* NbW3Te8, atomically thin sheet: DFT (PBEsol) (remark: doubtful: the cell and its end members may not have kept one structure) alloy formation energy referenced to the corresponding WTe2 and NbTe2 sheets 0.020 meV/atom